ZnBa2Li7 in Imm2, no. 44 | GGA-PBEsol | total magnetic moment per formula unit: 0.00 μB
diiron silicide (Fe2Si) in P-3m1, no. 164 | LDA (VWN) (remark: other calculations of this phase find no net moment) | total magnetic moment per formula unit: 1.96 μB
Ni3Pt3FeMn in P-4m2, no. 115 | GGA-PBEsol (remark: another spin order may be lower) | total magnetic moment per formula unit: 9.56 μB
Zn3Tl2Se4 in C222, no. 21 | r2SCAN+rVV10 | total magnetic moment per formula unit: 0.00 μB
Ce3PbK3S8 in R-3m, no. 166 | r2SCAN+rVV10 | total magnetic moment per formula unit: 1.00 μB
AgW7Se16 in Cm | r2SCAN+rVV10 (remark: the magnetic order is undecided) | total magnetic moment per formula unit: 0.61 μB
Ni2CoMg6 in P2, no. 3 | GGA-PBEsol (remark: another spin order may be lower) | total magnetic moment per formula unit: 0.78 μB
moncheite (platinum ditelluride) | r2SCAN+D4 | total magnetic moment per formula unit: 0.00 μB
Li2LaGeN3 in C2/m | HSE | total magnetic moment per formula unit: 0.00 μB
Co3CuAl4 in P3m1 | rVV10 (remark: another spin order may be lower) | total magnetic moment per formula unit: 3.36 μB
Zn2VO4 in P4122 | r²SCAN (remark: the magnetic order is undecided) | total magnetic moment per formula unit: 1.00 μB
MnAlSb2O8 in Cmmm, no. 65 | HSE (remark: another spin order may be lower) | total magnetic moment per formula unit: 4.00 μB
CrLuCs2S4 in R-3m, no. 166 | r2SCAN+rVV10 (remark: the magnetic order is undecided) | total magnetic moment per formula unit: 3.00 μB
CoPt7 in I4/mmm | AM05 (remark: another spin order may be lower) | total magnetic moment per formula unit: 3.4 μB
Tl2La2PaS6 in C2/m | r2SCAN+rVV10 | total magnetic moment per formula unit: 1.00 μB
MgGeTeO6 in R3 | HSE | total magnetic moment per formula unit: 0.00 μB
Co2BiBP2O10 in P2_1/m, no. 11 | r2SCAN+U | total magnetic moment per formula unit: 0.00 μB
NaTa3N5 in Cmcm | r²SCAN | total magnetic moment per formula unit: 0.00 μB
AlGaTe2 in P6_3mc, no. 186 | r2SCAN+rVV10 | total magnetic moment per formula unit: 0.00 μB
Ge2RuNbO6 in R3, no. 146 | vdW-DF2 (remark: another spin order may be lower) | total magnetic moment per formula unit: 1.0 μB
beta-titanium tribromide in P6_3/mcm, no. 193 | r2SCAN+rVV10 (remark: doubtful: the k-mesh, or the interpolation on it, may be too coarse) | total magnetic moment per formula unit: 0.15 μB
trigonal magnesium arsenide | r²SCAN | total magnetic moment per formula unit: 0.00 μB
TaAuAgCsTe4 in Ama2, no. 40 | r²SCAN | total magnetic moment per formula unit: 0.00 μB
MoScBaRbO6 in F-43m, no. 216 | r²SCAN | total magnetic moment per formula unit: 0.00 μB